Computed values

## Ni2PdSi6 [Fmmm]
PET-OMat-S (machine-learned potential) results
unit-cell volume (36 atoms): 515.4 Å³

## BaCsP [P4/nmm]
r2SCAN+rVV10 results
unit-cell volume: 250.1 Å³
number of atoms in the cell: 6
volume per atom: 41.68 Å³

## KLa2O4Rb [P-6m2]
PBEsol results
unit-cell volume: 150.1 Å³
number of formula units Z: 1
volume per atom: 18.76 Å³

## Na4ZnAs2 [R-3m]
r2SCAN results
unit-cell volume (hexagonal axes): 558.5 Å³
number of formula units Z: 3

## full-Heusler Fe2NbAl [Fm-3m]
r2SCAN results
unit-cell volume (Z = 4): 202.9 Å³

## Cd5SSe4 [R3m]
Stillinger-Weber (force field) results
unit-cell volume (hexagonal axes, 30 atoms): 812.8 Å³
volume per atom: 27.09 Å³

## LaMn6Ge6 [Cmmm]
r2SCAN results
unit-cell volume (26 atoms): 431.9 Å³
volume per atom: 16.61 Å³

## MgO2Zn [R3m]
PBE results
unit-cell volume (hexagonal axes, 12 atoms): 147.2 Å³